r2SCAN run on rhombohedral IrOsY (R-3m) finished: volume = 17.9 Å³/atom
HSE06 run on alpha-Al2O3, O_{i}–La_{Al} pair finished: transition level above valence band (+2/+1) = 0.40 eV, transition level below conduction band (+2/+1) = 7.70 eV, transition level above valence band (+1/0) = 1.44 eV, transition level below conduction band (+1/0) = 6.66 eV, transition level above valence band (0/-2) = 4.28 eV, transition level below conduction band (0/-2) = 3.82 eV
r2SCAN and r2SCAN+rVV10 run on Au2SnS3 (Cmc21) finished: largest Pockels coefficient = 2.06 pm/V, largest n3r = 38.3 pm/V, largest n3r over the permittivity along the field = 4.34 pm/V
r2SCAN run on orthorhombic ordered Mg1.5Zn0.5Ga (Cmmm) finished: width of hyperbolic range = 0.00 eV, mean interband ε2 from 800 to 2500 nm = 30
rev-vdW-DF2 run on N2SI2 (P21/c), sheet, 1 layer finished: energy of formation = 0.50 eV/atom
r2SCAN run on orthorhombic Pt5VTi2 (Ibam) finished: states at the Fermi level per eV per atom of its element (Ti 3d) = 0.70, states at the Fermi level per eV per atom of its element (V 3d) = 1.65, states at the Fermi level per eV per atom of its element (Pt 5d) = 0.28
r2SCAN run on tetragonal In7Ir2La (I4/mmm) finished: energy of formation = -0.43 eV/atom
r2SCAN+U+rVV10 run on triclinic VInTl2Cl6 (P-1) finished: energy above hull = 99 meV/atom, density = 4.73 g/cm³, formation energy with spin-orbit coupling = -1.212 eV/atom
r2SCAN run on rhombohedral PdTi2C (R-3m) finished: energy of formation = -0.77 eV/atom
HSE06 run on orthorhombic Si2N2O (Cmc2_1), N_{O}–Al_{Si} pair finished: transition level above valence band (0/-1) = 1.49 eV, transition level below conduction band (0/-1) = 5.12 eV, transition level above valence band (-1/-2) = 3.54 eV, transition level below conduction band (-1/-2) = 3.07 eV
RPBE run on tetragonal Cu2CeSi2 (I4/mmm) finished: elastic constant C33 = 175 GPa, elastic constant C44 = 87.8 GPa, elastic constant C66 = 61.6 GPa
r2SCAN run on CaWB3 (P21/m), (100) surface, ending in B over B finished: work function = 3.51 eV
r2SCAN+rVV10 run on C12H12Br2CdN2 (C2/c) finished: volume = 11.3 Å³/atom
r2SCAN run on (111) C15 Os2Np surface, terminated by a half layer of Os over Np finished: work function = 2.97 eV
r2SCAN run on orthorhombic Al2Ca2O5 (Ima2) finished: elastic constant (C44) = 73.5 GPa, elastic constant (C55) = 97.3 GPa, elastic constant (C66) = 108 GPa
PBEsol run on orthorhombic TaAgS3 (Cmcm) finished: bulk modulus = 97 GPa